First-principles data

Within DFT-r2SCAN, diindium trioxide (In2O3) (space group #159) is found to have a volume of the unit cell of 272.6 Å³ and a number of formula units Z of 4.
the potassium lithium selenide KLiSe (space group #129) was studied in DFT-r2SCAN, where its volume of the unit cell equals 146.2 Å³ and its number of formula units Z equals 2.
Within DFT-PBEsol, intermetallic V5RhIn2 (space group #115) is found to have a cell volume V of 117.6 Å³ and a number of atoms in the cell of 8.
Within vdW-DF-cx, iridium ditelluride (IrTe2) (space group #2) is found to have a cell volume V of 215.5 Å³ and a number of formula units Z of 3.
orthorhombic indium(II) sulfide was studied in DFT-PBEsol, where its volume of the unit cell equals 184.8 Å³ and its number of formula units Z equals 4.
the rubidium zinc ruthenium chloride RbZnRuCl6 (space group #149) was studied in r2SCAN+rVV10, where its unit-cell volume equals 245.4 Å³ and its number of formula units Z equals 1.
Within DFT-HSE06, the barium niobium oxide BaNb6O16 (space group #38) is found to have a cell volume (Z = 2) of 600.1 Å³.
Mn3Sn (space group P63/mmc) was studied in PBEsol, at 300 K with vibrations, on the crystal relaxed again in that, where its unit cell volume equals 109.8 Å³, its number of formula units Z equals 2 and its volume per atom equals 13.73 Å³.
intermetallic CoCu (space group #166) was studied in DFT-PBE, where its unit-cell volume (hexagonal axes, 6 atoms) equals 68.99 Å³.
the indium gallium phosphide In2GaP3 (space group #44) was studied in DFT (LDA), where its cell volume V equals 275.6 Å³ and its number of atoms in the cell equals 12.
Hg2SnGeP4 (space group #82) was studied in BEEF-vdW, where its unit-cell volume equals 402.5 Å³ and its number of formula units Z equals 2.
intermetallic TiWMoAl (space group #216) was studied in DFT-r2SCAN, where its cell volume V equals 248.6 Å³ and its number of formula units Z equals 4.